Calculated properties

compound; space group; case; method; remark; result
YPtCuIn; F-43m; -; r2SCAN; -; "Fermi-level DOS projected onto Y 4d orbitals (per eV per Y atom) 0.74; Fermi-level DOS projected onto Pt 5d orbitals (per eV per Pt atom) 0.28; Fermi-level DOS projected onto Cu 3d orbitals (per eV per Cu atom) 0.13; Fermi-level DOS projected onto In 5s orbitals (per eV per In atom) 0.034; Fermi-level DOS projected onto In 5p orbitals (per eV per In atom) 0.53"
ilmenite-type CdGeO3; -; -; full matrix elements in PBEsol, on HSE06's bands; -; hole mobility μh (full matrix elements) 3 cm²/(V s)
intermetallic Fe2NbIn; P4/mmm, no. 123; -; r2SCAN; -; "Néel temperature TN 861 K; T_ord (mean field) 1110 K; magnon bandwidth 571 meV; highest magnon speed 82 km/s"
tetragonal CuAl2 (110)/cubic GaSb (110) junction; -; -; r2SCAN+rVV10; this method failed a lab check: work of separation; work of separation 1.03 J/m²
interface between LaPd5 and Cd2SeTe (110); -; -; r2SCAN; -; interfacial energy per unit area (γ_int) -0.12 J/m²
intermetallic Mg6AlBi; Amm2, no. 38; -; r2SCAN; -; "real part ε1 of the complex permittivity for 633 nm light -31; imaginary part of the dielectric function at 633 nm 24"
ordered InAs0.4Sb0.6; R3m, no. 160; +1.5% (11-20) biaxial strain; PBEsol; without LO-TO splitting; highest Γ-point phonon frequency 200 cm^-1
La3PdO (lanthanum palladium oxide); Pnma, no. 62; -; r2SCAN; -; "minimum lanthanum–oxygen bond distance d_min 2.58 Å; minimum lanthanum–palladium bond distance d_min 2.97 Å"
SrGdCuTe2Se; Cmcm, no. 63; -; r2SCAN+rVV10; -; "Néel temperature TN 1.5 K; T_ord (mean field) 3.1 K; Curie-Weiss temperature θCW -2.1 K; magnon bandwidth 0.26 meV; highest magnon speed 0.16 km/s"
Co6GeB2; Immm, no. 71; dilute Mn solute; r2SCAN; -; "solution energy of Mn -0.45 eV; enthalpy of solution of Mn at saturation 0.43 eV; Mn solute misfit volume ΔV 0.3 Å^3"
PdNi3; C2/m; -; PBEsol; -; "D(E) averaged from about 0.2 eV below to about 0.2 eV above EF 1.632 states/eV per atom; average Fermi velocity 2.384 10⁵ m/s; spin polarization around the Fermi energy -79.33 %; Voigt–Reuss–Hill shear modulus 91.31 GPa; VRH Young's modulus 240.4 GPa; maximum spin magnetic moment on a single atom 0.731 μB"
Ba3AuSi2 (barium gold silicide); P2_1/c, no. 14; -; r2SCAN; -; "average QTAIM charge of Ba 1.10 e; average QTAIM charge of Au -1.33 e; average QTAIM charge of Si -0.99 e"